Crystal & Space group & Functional & Total magnetic moment [μB/formula unit] \\
\hline
Tl₂Te₃ & C2/c & r2SCAN+rVV10 & 0.00 \\